First-principles data

Q: What does MACE-MPA-0 (machine-learned potential) give for Mg2Rh2Si (P4/mbm)?
A: The bulk modulus is 110 GPa.

Q: What does DFT (r2SCAN) give for tetragonal Hf2AuSi2 (P4/mbm)?
A: The bulk modulus is 159 GPa.